Sr₂Ag₃Au intermetallic (Cm) by DFT-r2SCAN => ρλ product along the least favorable axis 25.3 ×10⁻¹⁶ Ω m²